{"formula": "Pd2Pt2P", "sg": "Ccc2", "xc": "r2SCAN", "plasma frequency [eV]": 3.19, "rms Fermi velocity [×10⁵ m/s]": 3.26, "resistivity times mean free path [×10⁻¹⁶ Ω m²]": 16.8, "lowest plasma frequency [eV]": 2.47, "highest plasma frequency [eV]": 3.70, "resistivity times mean free path along best axis [×10⁻¹⁶ Ω m²]": 13.2}
{"formula": "MgAg3Zn2", "sg": "P4/mmm", "xc": "r2SCAN", "plasma frequency [eV]": 8.37, "rms Fermi velocity [×10⁵ m/s]": 13.4, "resistivity times mean free path [×10⁻¹⁶ Ω m²]": 9.63, "lowest plasma frequency [eV]": 7.35, "highest plasma frequency [eV]": 8.84, "resistivity times mean free path along best axis [×10⁻¹⁶ Ω m²]": 8.75}
{"formula": "Na4Cd3PaO8", "sg": "R-3m", "xc": "r2SCAN", "plasma frequency [eV]": 0.96, "rms Fermi velocity [×10⁵ m/s]": 1.59, "resistivity times mean free path [×10⁻¹⁶ Ω m²]": 90.1, "lowest plasma frequency [eV]": 0.26, "highest plasma frequency [eV]": 1.16, "resistivity times mean free path along best axis [×10⁻¹⁶ Ω m²]": 62.0}
{"formula": "Y2NiIn2Sn4", "sg": "Cmmm", "xc": "r2SCAN", "plasma frequency [eV]": 4.49, "rms Fermi velocity [×10⁵ m/s]": 6.67, "resistivity times mean free path [×10⁻¹⁶ Ω m²]": 17.5, "lowest plasma frequency [eV]": 2.52, "highest plasma frequency [eV]": 5.80, "resistivity times mean free path along best axis [×10⁻¹⁶ Ω m²]": 10.8}
{"formula": "CoNi2Pd3", "sg": "Pmmn", "xc": "r2SCAN", "plasma frequency [eV]": 5.47, "rms Fermi velocity [×10⁵ m/s]": 4.73, "resistivity times mean free path [×10⁻¹⁶ Ω m²]": 9.82, "lowest plasma frequency [eV]": 4.92, "highest plasma frequency [eV]": 6.20, "resistivity times mean free path along best axis [×10⁻¹⁶ Ω m²]": 7.36}
{"formula": "CaPdAlGe2", "sg": "I-4m2", "xc": "r2SCAN", "plasma frequency [eV]": 4.49, "rms Fermi velocity [×10⁵ m/s]": 8.45, "resistivity times mean free path [×10⁻¹⁶ Ω m²]": 21.0, "lowest plasma frequency [eV]": 3.75, "highest plasma frequency [eV]": 4.82, "resistivity times mean free path along best axis [×10⁻¹⁶ Ω m²]": 18.7}
{"formula": "Nb3P2", "sg": "Pnma", "xc": "r2SCAN", "plasma frequency [eV]": 3.02, "rms Fermi velocity [×10⁵ m/s]": 3.27, "resistivity times mean free path [×10⁻¹⁶ Ω m²]": 19.2, "lowest plasma frequency [eV]": 2.98, "highest plasma frequency [eV]": 3.10, "resistivity times mean free path along best axis [×10⁻¹⁶ Ω m²]": 18.1}
{"formula": "Mg2FeRh4Sn", "sg": "P4/mmm", "xc": "r2SCAN", "plasma frequency [eV]": 4.15, "rms Fermi velocity [×10⁵ m/s]": 6.71, "resistivity times mean free path [×10⁻¹⁶ Ω m²]": 21.7, "lowest plasma frequency [eV]": 4.10, "highest plasma frequency [eV]": 4.18, "resistivity times mean free path along best axis [×10⁻¹⁶ Ω m²]": 21.6}
{"formula": "Hf8MoPt2", "sg": "C2/m", "xc": "r2SCAN", "plasma frequency [eV]": 2.33, "rms Fermi velocity [×10⁵ m/s]": 2.80, "resistivity times mean free path [×10⁻¹⁶ Ω m²]": 27.5, "lowest plasma frequency [eV]": 1.76, "highest plasma frequency [eV]": 3.07, "resistivity times mean free path along best axis [×10⁻¹⁶ Ω m²]": 17.0}
{"formula": "WFe5Pt6", "sg": "Cmmm", "xc": "r2SCAN", "plasma frequency [eV]": 4.41, "rms Fermi velocity [×10⁵ m/s]": 4.38, "resistivity times mean free path [×10⁻¹⁶ Ω m²]": 12.1, "lowest plasma frequency [eV]": 4.14, "highest plasma frequency [eV]": 4.85, "resistivity times mean free path along best axis [×10⁻¹⁶ Ω m²]": 9.97}
{"formula": "Ti2W5", "sg": "R-3m", "xc": "r2SCAN", "plasma frequency [eV]": 5.46, "rms Fermi velocity [×10⁵ m/s]": 4.89, "resistivity times mean free path [×10⁻¹⁶ Ω m²]": 8.47, "lowest plasma frequency [eV]": 5.19, "highest plasma frequency [eV]": 5.60, "resistivity times mean free path along best axis [×10⁻¹⁶ Ω m²]": 8.19}
{"formula": "Cs8Au5H", "sg": "I-4", "xc": "r2SCAN", "plasma frequency [eV]": 1.15, "rms Fermi velocity [×10⁵ m/s]": 1.49, "resistivity times mean free path [×10⁻¹⁶ Ω m²]": 60.9, "lowest plasma frequency [eV]": 1.01, "highest plasma frequency [eV]": 1.21, "resistivity times mean free path along best axis [×10⁻¹⁶ Ω m²]": 55.7}
{"formula": "Y5CoIn2", "sg": "Pbam", "xc": "r2SCAN", "plasma frequency [eV]": 1.42, "rms Fermi velocity [×10⁵ m/s]": 2.01, "resistivity times mean free path [×10⁻¹⁶ Ω m²]": 53.8, "lowest plasma frequency [eV]": 1.24, "highest plasma frequency [eV]": 1.56, "resistivity times mean free path along best axis [×10⁻¹⁶ Ω m²]": 46.8}
{"formula": "LaAu2Al2", "sg": "P4/nmm", "xc": "r2SCAN", "plasma frequency [eV]": 4.87, "rms Fermi velocity [×10⁵ m/s]": 5.93, "resistivity times mean free path [×10⁻¹⁶ Ω m²]": 13.1, "lowest plasma frequency [eV]": 3.65, "highest plasma frequency [eV]": 5.38, "resistivity times mean free path along best axis [×10⁻¹⁶ Ω m²]": 11.0}
{"formula": "LaPdBN", "sg": "P4/nmm", "xc": "r2SCAN", "plasma frequency [eV]": 4.66, "rms Fermi velocity [×10⁵ m/s]": 5.62, "resistivity times mean free path [×10⁻¹⁶ Ω m²]": 13.3, "lowest plasma frequency [eV]": 4.52, "highest plasma frequency [eV]": 4.73, "resistivity times mean free path along best axis [×10⁻¹⁶ Ω m²]": 12.5}
{"formula": "Heusler AgAuZn2", "xc": "r2SCAN", "plasma frequency [eV]": 9.28, "rms Fermi velocity [×10⁵ m/s]": 14.9, "resistivity times mean free path [×10⁻¹⁶ Ω m²]": 8.54}